Simulation summary

Within r2SCAN, cubic Ca12MgAg6 (Im-3, #204) is found to have an ε2^inter(0.5 eV) of 101, an ε2^inter(0.75 eV) of 52, an ε2^inter(1 eV) of 22, an ε2^inter(1.25 eV) of 13, an ε2^inter(1.5 eV) of 11 and an ε2^inter(2 eV) of 6.6.

Within r2SCAN, La2Ni2AsP (P-6m2) is found to have an ε2^inter(3 eV) of 9.1 and an ε2^inter(5 eV) of 7.0.

Within r2SCAN, orthorhombic Ta6NbIr (Cmmm, #65) is found to have an ε2^inter(3 eV) of 15 and an ε2^inter(5 eV) of 15.

Within r2SCAN, orthorhombic Pd6AgZn2 (Fmmm, #69) is found to have an ε2^inter(0.5 eV) of 27, an ε2^inter(0.75 eV) of 25, an ε2^inter(1 eV) of 25, an ε2^inter(1.25 eV) of 24, an ε2^inter(1.5 eV) of 20 and an ε2^inter(2 eV) of 16.

cubic Y4RhAl (F-43m, #216) was studied in r2SCAN, where its ε2^inter(3 eV) equals 12 and its ε2^inter(5 eV) equals 7.2.

hexagonal NiGe (P6/mmm, #191) was studied in r2SCAN, where its ε2^inter(0.5 eV) equals 90, its ε2^inter(0.75 eV) equals 42, its ε2^inter(1 eV) equals 27, its ε2^inter(1.25 eV) equals 22, its ε2^inter(1.5 eV) equals 22 and its ε2^inter(2 eV) equals 15.

Within r2SCAN, monoclinic NiAgSb4 (P21/c, #14) is found to have an ε2^inter(3 eV) of 15 and an ε2^inter(5 eV) of 4.6.

Within r2SCAN, cubic YAgZnAl (F-43m, #216) is found to have an ε2^inter(0.5 eV) of 2.0, an ε2^inter(0.75 eV) of 4.9, an ε2^inter(1 eV) of 6.6, an ε2^inter(1.25 eV) of 9.6, an ε2^inter(1.5 eV) of 16 and an ε2^inter(2 eV) of 35.